Calculated properties

Rb3NdTm2O6 (rubidium neodymium thulium oxide) (space group No. 12) was studied in r2SCAN, where its electron density-of-states effective mass equals 1.3 mₑ, its Nc at room temperature equals 3.6e+19 cm^-3, its ΔE to next CB equals 0.89 eV, its hole eff. mass equals 2.9 mₑ, its hole DOS effective mass equals 9.0 mₑ and its effective density of states for holes at room temperature equals 6.8e+20 cm^-3.

TaNi12Ge3 (tantalum nickel germanide) (space group No. 123) was studied in r2SCAN, where its B0 equals 220 GPa.

Within vdW-DF-C09, MgCd2S3 (space group I-4m2) (+1% uniaxial strain along [001]) is found to have an average volume per atom of 24.0 Å³ per atom.

CaMgPd2In4 (space group Amm2) was studied in r2SCAN, where its N(EF) equals 0.31 per eV per atom.

Within PBEsol, the Ti-Ta-W compound TiTa2W3 (space group No. 164) is found to have a B0 of 244 GPa.

RuBiAs (ruthenium bismuth arsenide) (space group No. 14) was studied in r2SCAN, where its number of electrons in occupied 4s states per As atom equals 1.6, its occupied As 4s band center relative to the Fermi level equals -11.04 eV, its number of electrons in occupied 4p states per As atom equals 3.3 and its occupied As 4p band center relative to the Fermi level equals -3.39 eV.

Pb2MgIrO6 (lead magnesium iridium oxide) (space group No. 14) was studied in r2SCAN, where its ρλ along the worst axis equals 362 ×10⁻¹⁶ Ω m².

A neutral Pt monovacancy (next to 12 Pt) in Mo-Pt compound MoPt7 (space group No. 139) (40-atom simulation cell) was studied in PBEsol, where its density of electronic states g(E) within roughly 0.4 eV on either side of the Fermi level equals 1.141 states/eV per atom.